First-principles data

According to r²SCAN+rVV10, Mg2Ni3P (space group R-3m) has a conventional cell volume (hexagonal axes, Z = 3) of 225.0 Å³. At the r2SCAN meta-GGA level, tetragonal BiIY$_2$ (space group P4/mmm) shows a conventional cell volume (4 atoms) of 122.4 Å³. At the r²SCAN+rVV10 level, rhombohedral H$_6$IrLi$_2$Tl (space group R-3) shows a conventional cell volume (hexagonal axes, Z = 3) of 345.6 Å³. At the DFT (PBEsol) level, rhombohedral Cd$_2$GeO$_6$Si (space group R-3) shows a conventional cell volume (hexagonal axes, 30 atoms) of 294.3 Å³. At the GFN1-xTB (tight binding) level, rhombohedral Ga$_2$In$_3$N$_5$ (space group R3m) shows a conventional cell volume (hexagonal axes, 30 atoms) of 461.3 Å³. At the rev-vdW-DF2 level, CsCl-type InLa shows a conventional cell volume (2 atoms) of 60.61 Å³. According to HSE06 hybrid DFT, tetragonal InPd$_7$ (space group I4/mmm) has a conventional cell volume (Z = 2) of 247.0 Å³. According to DFT (PBEsol), SnSiO4 (space group P63mc) has a conventional cell volume of 268.9 Å³ and a number of formula units Z of 2. According to r2SCAN meta-GGA, marcasite-type ruthenium diphosphide (space group Pnnm) has a conventional cell volume of 87.48 Å³ and a number of atoms in the cell of 6. According to r2SCAN meta-GGA, TiVC2 (space group P63/mmc) has a conventional cell volume (Z = 2) of 76.00 Å³. At the r2SCAN meta-GGA level, zinc-blende GaN (space group F-43m) shows a conventional cell volume of 90.99 Å³, a number of atoms in the cell of 8 and a volume per atom of 11.37 Å³. According to WC, triclinic LiSe (space group P-1) has a conventional cell volume of 83.17 Å³ and a number of atoms in the cell of 4. According to rev-vdW-DF2, CdSn3Cu2O6 (space group P4mm) has a conventional cell volume of 180.7 Å³ and a number of atoms in the cell of 12. At the DFT (PBEsol) level, Co7Cu3 (space group Amm2) shows a conventional cell volume (20 atoms) of 212.9 Å³. According to HSE06 hybrid DFT, tetragonal BrCs$_2$F$_2$I$_3$ (space group I4mm) has a conventional cell volume of 630.1 Å³, a number of atoms in the cell of 16 and a volume per atom of 39.38 Å³. According to HISS, cubic BaTiO3 (space group Pm-3m) has a conventional cell volume of 62.24 Å³ and a number of formula units Z of 1. According to r2SCAN meta-GGA, monoclinic F$_8$Fr$_2$Sb (space group C2/m) has a conventional cell volume (22 atoms) of 544.7 Å³. According to HSE06 hybrid DFT, monoclinic Cu$_3$La$_2$O$_6$Y (space group C2/m) has a conventional cell volume of 410.8 Å³ and a number of formula units Z of 2. At the DFT (PBE) level, Au (space group Fm-3m) shows a conventional cell volume of 71.82 Å³ and a number of atoms in the cell of 4. According to MS-B86bl, Ca2Pd3Al (space group R-3m) has a conventional cell volume (hexagonal axes) of 344.6 Å³ and a number of atoms in the cell of 18. According to PET-OMat-S (machine-learned potential), CaZn2 (space group Imma) has a conventional cell volume (Z = 4) of 256.0 Å³. At the r2SCAN meta-GGA level, orthorhombic Ba$_5$O$_{13}$Re$_2$Ti$_2$ (space group Cmcm) shows a conventional cell volume (Z = 4) of 1212 Å³. At the PW91 level, rock-salt yttrium monoselenide (space group Fm-3m) shows a conventional cell volume (8 atoms) of 191.7 Å³ and a volume per atom of 23.96 Å³. At the DFT (PBEsol) level, tetragonal AsBaPPd$_2$ (space group P4mm) shows a conventional cell volume of 103.9 Å³ and a number of atoms in the cell of 5.